Simulation summary

Crystal	Case	expt.	Method	Remark	Electron barrier [eV]	Hole barrier [eV]
C_Si substitutional defect at the C54 TiSi₂(311)/Si(111) interface	impurity sheet density 1.3×10¹⁴ cm⁻²	-	DFT-HSE06	another sort of site lies lower; a lone dopant may differ; an idealized interface; the same calculation in r2SCAN failed its lab check	0.46	0.69
Ca5Au2 on ZnO(10-10)	-	-	r²SCAN with HSE06 band edges	this method failed its lab check	-0.11	2.61
Ag(100) deposited on LiF(100)	-	-	r²SCAN+rVV10 with HSE06 band edges	this method failed a lab check: a barrier's change between two metals on one substrate	5.67	6.18
Ni₅Ge₃(001) deposited on BP(111)B	-	-	r²SCAN+rVV10 with HSE06 band edges	this method failed a lab check: a barrier's change between two metals on one substrate	1.51	0.44
Ta(110)–monolayer WSi₂N₄ interface	-	-	r²SCAN+rVV10 with HSE06 band edges	this method failed a lab check: a barrier's change between two contacts, against spectra	1.259	1.435
ScAs on Ga2AsP(001)	-	-	r²SCAN with HSE06 band edges	this method failed a lab check: a barrier's change between two contacts on one III–V crystal; this method failed a lab check: a barrier's change between two nitrides or other such compounds on Si or Ge	1.52	0.289
Nb₃B₂(110) deposited on Sr₄P₂O(001)	-	-	r²SCAN+rVV10 with HSE06 band edges	this method failed a lab check: a barrier's change between two metals on one substrate	0.55	1.35
Ag/4H-SiC(0001̄) stack	-	Ag on SiC (6H): Schottky barrier for electrons = 1.1 eV (300 K, n-type, C face, I-V), Schottky barrier for holes = 1.15 eV (p-type, photoresponse)	r²SCAN with HSE06 band edges	this method failed its lab check	1.16	1.97